Calculated properties

## AlPtFe₂ (F-43m, cubic)
r²SCAN results
total magnetic moment: 5.33 μB/formula unit

## Ti₇Au₃N₅ (P3m1, trigonal)
r²SCAN results
total magnetic moment: 0.00 μB/formula unit

## CaBi2O4 (C2/c)
r²SCAN results
total magnetic moment: 0.00 μB/formula unit

## OsPaGe (Pnma, orthorhombic)
r²SCAN results
total magnetic moment: 0.00 μB/formula unit

## orthorhombic erbium chromite
SCAN+rVV10 results
remark: other calculations of this phase find no net moment
total magnetic moment: 6.0 μB/formula unit

## triiron aluminide (Fm-3m, cubic)
PBE results
total magnetic moment: 5.97 μB/formula unit

## Ca2CoNiGe4 (P21/m)
r²SCAN results
total magnetic moment: 0.00 μB/formula unit

## Pd₂BaAsP (I4/mmm, tetragonal)
r²SCAN results
total magnetic moment: 0.00 μB/formula unit

## Al₂Be₁₅Sc₂ (R-3m, rhombohedral)
PBE results
total magnetic moment: 0.00 μB/formula unit

## Os₄CeP₁₂ (Im-3, cubic)
BLYP results
total magnetic moment: 0.00 μB/formula unit

## CuCoP2O7 (C2)
PBEsol+SOC results
remark: another spin order may be lower
total magnetic moment: 3.99 μB/formula unit

## Sr₂BN₂Cl (R-3m, rhombohedral)
r2SCAN+rVV10 results
total magnetic moment: 0.00 μB/formula unit

## TiCrLi₂O₄ (Imma, orthorhombic)
r2SCAN+rVV10 results
total magnetic moment: 2.0 μB/formula unit

## CaSiO₂ (Imma, orthorhombic)
r²SCAN results
total magnetic moment: 0.00 μB/formula unit

## Co₂Fe (P-3m1, trigonal)
LDA results
total magnetic moment: 5.78 μB/formula unit

## Li3InP2 (I-42d)
r²SCAN results
total magnetic moment: 0.00 μB/formula unit

## arsenic(V) oxide (C2/c, monoclinic)
r2SCAN+U results
total magnetic moment: 0.00 μB/formula unit

## PtCo₆Ir (P-6m2, hexagonal)
PBEsol+SOC results
total magnetic moment: 10.39 μB/formula unit

## Sc4Zn (C2/m)
PBEsol results
total magnetic moment: 0.00 μB/formula unit

## CoGa2 (P4/mmm)
r2SCAN+rVV10 results
total magnetic moment: 0.00 μB/formula unit

## Dy3AsS2 (Immm)
r²SCAN results
remark: 4f moments left out
total magnetic moment: 0.00 μB/formula unit

## Sn₂Rh (I4/mcm, tetragonal)
r²SCAN results
total magnetic moment: 0.00 μB/formula unit

## Ni₂CoSc₄ (I4/mmm, tetragonal)
r²SCAN results
total magnetic moment: 1.7 μB/formula unit

## Cr₅P₄O₁₆ (P-1, triclinic)
r2SCAN+U results
remark: the magnetic order is undecided
total magnetic moment: 4.0 μB/formula unit